Calculated properties

compound; symmetry; theory; result
Zr₃W₂; #139; DFT-PBEsol; "unit cell volume 190.7 Å³; number of atoms in the cell 10"
LuRu₃C; #221; DFT-r2SCAN; unit cell volume (Z = 1) 69.22 Å³
In₅P₃Sb₂; #160; DFT-PBEsol; "unit cell volume (hexagonal axes) 867.7 Å³; number of atoms in the cell 30"
BaCaZn; #123; PET-OMAD-S (machine-learned potential); "cell volume (Z = 2) 206.0 Å³; volume per atom 34.34 Å³"
MgZr₂Ge; #123; PET-MAD-S 1.6 (machine-learned potential); "volume of the unit cell 78.47 Å³; number of formula units Z 1"
CdAl₄Sb₂As₂Se; #6; DFT-PBEsol; volume of the unit cell (20 atoms) 526.9 Å³
Ti₂Te₃; #148; DFT-HSE06; "cell volume (hexagonal axes) 739.2 Å³; number of atoms in the cell 30; volume per atom 24.64 Å³"
Ba₂Si₅N₈; #31; DFT-r2SCAN; "unit cell volume (Z = 2) 378.3 Å³; volume per atom 12.61 Å³"
Fr2NaPuCl6; Fm-3m; r2SCAN+rVV10; "conventional cell volume 1270 Å³; number of formula units Z 4"
Na2PbBiBr8; P2/m; r2SCAN+rVV10; unit cell volume (Z = 1) 387.7 Å³
Zn₂C₃; #12; DFT-HSE06; "unit-cell volume 118.0 Å³; number of formula units Z 2; volume per atom 11.80 Å³"
BaCa2NBi; P4/mmm; PBE+D4; cell volume V (Z = 1) 138.7 Å³